Task: estimate the PBE+D3(BJ) result for MgZnCl4 (magnesium zinc chloride) (#12).
Answer: unit cell volume 518.1 Å³, number of formula units Z 4 and volume per atom 21.59 Å³

Q: What does PBEsol give for Si5C4Ge (Imm2)?
A: The unit cell volume (20 atoms) is 236.3 Å³.

Q: What does r²SCAN give for Na2Be5O6 (sodium beryllium oxide) (#115)?
A: The unit cell volume (13 atoms) is 110.5 Å³.

Q: What does GFN1-xTB (tight binding) give for NbWSe4 (niobium tungsten selenide) (#164)?
A: The conventional cell volume is 219.6 Å³ and the number of formula units Z is 2.

Task: estimate the r²SCAN+U result for MgCoCrO4 (magnesium cobalt chromium oxide) (#74).
Answer: unit cell volume 278.6 Å³, number of formula units Z 4 and volume per atom 9.950 Å³

Q: What does r²SCAN give for mercury telluride (#136)?
A: The volume of the conventional unit cell (Z = 4) is 300.2 Å³ and the volume per atom is 37.52 Å³.

Q: What does HSE06 give for CuAlSeS (Pmm2)?
A: The volume of the conventional unit cell (4 atoms) is 80.72 Å³.

Q: What does r²SCAN give for GaAl4As4Sb (#119)?
A: The unit-cell volume is 481.9 Å³, the number of formula units Z is 2 and the volume per atom is 24.09 Å³.

Task: estimate the PET-MAD-S 1.6 (machine-learned potential) result for WTa2 (P-1).
Answer: conventional cell volume (Z = 2) 103.5 Å³

Q: What does r²SCAN give for Pd5InP (palladium indium phosphide) (#123)?
A: The volume of the unit cell (7 atoms) is 108.5 Å³.

Q: What does PBEsol give for La5CoSn (P4/mmm)?
A: The unit-cell volume is 195.5 Å³ and the number of atoms in the cell is 7.

Q: What does r²SCAN give for the Fe-Cd compound FeCd (#191)?
A: The cell volume V is 219.1 Å³, the number of atoms in the cell is 12 and the volume per atom is 18.26 Å³.

Q: What does r²SCAN give for TiRu2IrAl2 (Cmmm)?
A: The unit cell volume (Z = 2) is 164.5 Å³ and the volume per atom is 13.71 Å³.

Q: What does r²SCAN give for Li3BiZn2O6 (lithium bismuth zinc oxide) (#12)?
A: The unit cell volume (Z = 2) is 241.2 Å³ and the volume per atom is 10.05 Å³.

Q: What does PBEsol give for Mn2IrCo2PdGa2 (#115)?
A: The unit-cell volume (Z = 1) is 101.2 Å³.

Q: What does PBEsol give for Mg3BeN2O (#123)?
A: The conventional cell volume (7 atoms) is 71.52 Å³.

Q: What does r²SCAN give for the Mg-Ti-Ag compound MgTiAg4 (#65)?
A: The unit cell volume is 205.3 Å³, the number of atoms in the cell is 12 and the volume per atom is 17.11 Å³.

Task: estimate the PBE result for Pb3ZrSn2O9 (lead zirconium tin oxide) (#164).
Answer: volume of the unit cell 213.9 Å³, number of atoms in the cell 15 and volume per atom 14.26 Å³

Task: estimate the PBEsol result for Mg2ScAl3O8 (Cm).
Answer: volume of the unit cell 255.7 Å³ and number of formula units Z 2

Q: What does r²SCAN+U+rVV10 give for KTl3V2Cl9 (potassium thallium vanadium chloride) (#12)?
A: The volume of the conventional unit cell (30 atoms) is 832.5 Å³ and the volume per atom is 27.75 Å³.

Q: What does LDA give for Ta3NbC3Si (#71)?
A: The unit cell volume is 193.9 Å³ and the number of atoms in the cell is 16.

Task: estimate the r²SCAN result for the Rh-Cu-Ga compound RhCu12Ga3 (#123).
Answer: volume of the unit cell 193.6 Å³ and number of atoms in the cell 16

Task: estimate the LAK result for ZrTa2SiC4 (#156).
Answer: unit cell volume (Z = 1) 111.5 Å³

Task: estimate the PET-OMat-S (machine-learned potential) result for titanium monosilicide (#63).
Answer: cell volume (Z = 4) 119.7 Å³ and volume per atom 14.97 Å³

Q: What does r²SCAN+U give for Y11W12SbO48 (#8)?
A: The cell volume (144 atoms) is 1868 Å³.

Q: What does r²SCAN give for CrGe4 (chromium germanide) (#51)?
A: The cell volume (80 atoms) is 1689 Å³.

Task: estimate the GFN1-xTB (tight binding) result for zinc blende boron phosphide (#216).
Answer: unit cell volume 95.75 Å³ and number of atoms in the cell 8

Q: What does PBE+D3 give for orthorhombic silicon disulfide (#72)?
A: The cell volume V is 299.6 Å³ and the number of formula units Z is 4.

Q: What does PBEsol give for germanium?
A: The cell volume (8 atoms) is 185.4 Å³ and the volume per atom is 23.18 Å³.

Task: estimate the PET-MAD-S 1.6 (machine-learned potential) result for SnGe (F-43m).
Answer: cell volume 232.6 Å³ and number of atoms in the cell 8

Q: What does r²SCAN give for AgV4GaC2 (silver vanadium gallium carbide) (#187)?
A: The cell volume is 97.07 Å³, the number of atoms in the cell is 8 and the volume per atom is 12.13 Å³.

Q: What does r²SCAN+rVV10 give for ZnSb2 (zinc antimonide) (#138)?
A: The volume of the conventional unit cell is 374.4 Å³ and the number of atoms in the cell is 12.